Simulation summary

With MACE-MPA-0 (machine-learned potential), we obtain for V<sub>6</sub>B<sub>3</sub>C in No. 12 a conventional cell volume of 204.7 Å³ and a number of atoms in the cell of 20.
Calculations on alpha-Sr2CrO4 in I4/mmm with DFT-PBEsol yield a unit cell volume (Z = 2) of 176.2 Å³.
With r2SCAN+rVV10, we obtain for Au<sub>3</sub>Cl<sub>3</sub>F<sub>4</sub> in No. 2 a cell volume of 397.0 Å³ and a number of atoms in the cell of 20.
With PET-OMAD-S (machine-learned potential), we obtain for MoTiSiGe<sub>3</sub> in No. 5 a unit cell volume (12 atoms) of 176.7 Å³ and a volume per atom of 14.72 Å³.
With r2SCAN+U, we obtain for GaMgO4V in P4122 a unit cell volume (Z = 4) of 288.4 Å³.
With PBE+D3(BJ), we obtain for tellurium-I a volume of the unit cell (3 atoms) of 95.40 Å³.
Calculations on Sr<sub>2</sub>VO<sub>4</sub> in No. 227 with DFT-HSE06 yield a volume of the conventional unit cell of 846.2 Å³, a number of atoms in the cell of 56 and a volume per atom of 15.11 Å³.
With DFT-r2SCAN, we obtain for CaMg<sub>2</sub>Al<sub>6</sub>O<sub>12</sub> in No. 174 a unit-cell volume of 185.6 Å³ and a number of formula units Z of 1.
Calculations on TiMnCoGe in No. 216 with SOGGA yield a cell volume of 188.0 Å³ and a number of atoms in the cell of 16.
With PET-OMAD-S (machine-learned potential), we obtain for Ga<sub>3</sub>Ge<sub>2</sub> in No. 166 a unit cell volume (hexagonal axes, 15 atoms) of 271.6 Å³.
With DFT-PBE, we obtain for BiRuO<sub>3</sub> in No. 161 a conventional cell volume (hexagonal axes, 30 atoms) of 370.4 Å³.
Calculations on 4H-silicon carbide with Vashishta (force field) yield a unit cell volume of 82.36 Å³ and a number of atoms in the cell of 8.
With optB86b-vdW, we obtain for Ba<sub>5</sub>Sb<sub>2</sub>Te<sub>4</sub> in No. 166 a conventional cell volume (hexagonal axes, 33 atoms) of 1351 Å³.
Calculations on VNi2Ru in P4/mmm with DFT-r2SCAN yield a unit cell volume (4 atoms) of 47.08 Å³.
With DFT-r2SCAN, we obtain for RbPdAuCl4 in P4/mmm a unit cell volume of 463.5 Å³ and a number of formula units Z of 2.
With r2SCAN+rVV10, we obtain for Ca<sub>2</sub>CdAs<sub>2</sub> in No. 36 a cell volume V of 500.8 Å³ and a number of formula units Z of 4.